compound	space group	system	functional	result
trigonal WMoAgAl9	P312	-	MACE-MPA-0 (machine-learned potential)	lowest optical phonon at the zone centre (negative if imaginary) 92.70 cm⁻¹
Ti8Fe3Ni	P422	-	r²SCAN	lowest optical phonon at the zone centre (negative if imaginary) 120.1 cm⁻¹
orthorhombic Ba2Mg2SeS3	Pmm2	+2% [001] uniaxial strain, lateral dimensions fixed	r²SCAN	lowest optical phonon at the zone centre (negative if imaginary) 47.67 cm⁻¹; mean electronic relative permittivity 4.679; long-wavelength refractive index (mean over directions) 2.163
orthorhombic MgZr3N	Pmmm	under biaxial strain of -3.6% in the (100) plane	HSE06	lowest optical phonon at the zone centre (negative if imaginary) 159.4 cm⁻¹
orthorhombic HfTi2N2	Immm	at 10 GPa	PBEsol	lowest optical phonon at the zone centre (negative if imaginary) 165.7 cm⁻¹
cubic Pd2AgZn	Fm-3m	at 12 GPa	PET-OMAD-S (machine-learned potential)	lowest optical phonon at the zone centre (negative if imaginary) 172.4 cm⁻¹
orthorhombic Mn2Co3Al	Cmmm	-	PBEsol	lowest optical phonon at the zone centre (negative if imaginary) 146.9 cm⁻¹
monoclinic Na2MoO2Te2	C2/c	-	HSE06	lowest optical phonon at the zone centre (negative if imaginary) 28.60 cm⁻¹
chalcopyrite magnesium silicon phosphide	-	-	PET-OMAD-S (machine-learned potential)	lowest optical phonon at the zone centre (negative if imaginary) 111.7 cm⁻¹; mean lattice thermal conductivity at 300 K 16.28 W/(m K); lattice thermal conductivity across the c axis at 300 K 16.73 W/(m K); lattice thermal conductivity along the c axis at 300 K 15.37 W/(m K); mean lattice thermal conductivity at 300 K with a single isotope of each element 16.57 W/(m K)
InGaAl2P2Sb2	P2	+2.4% biaxial strain in the (001) plane, other dimensions held	HSE06	lowest optical phonon at the zone centre (negative if imaginary) 66.12 cm⁻¹
trigonal SrCaAg2Ga2	P-3m1	-	HSE12s+SOC	lowest optical phonon at the zone centre (negative if imaginary) 62.63 cm⁻¹
orthorhombic VMoNbC3	Imm2	-	PET-OMat-S (machine-learned potential)	lowest optical phonon at the zone centre (negative if imaginary) 21.52 cm⁻¹
hexagonal CaMgSn	P63mc	-	PET-OMAD-S (machine-learned potential)	lowest optical phonon at the zone centre (negative if imaginary) 84.51 cm⁻¹
orthorhombic CaLaIrCu	Amm2	-	vdW-DF-C09	lowest optical phonon at the zone centre (negative if imaginary) 91.19 cm⁻¹
tetragonal HfIn2Ga	I-4m2	with the lattice vectors of HfIn2Al	PET-OMat-S (machine-learned potential)	lowest optical phonon at the zone centre (negative if imaginary) 62.65 cm⁻¹
MgLa2O4	Imma	-	PBEsol	lowest optical phonon at the zone centre (negative if imaginary) -118.4 cm⁻¹; mean electronic relative permittivity 4.330; long-wavelength refractive index (mean over directions) 2.081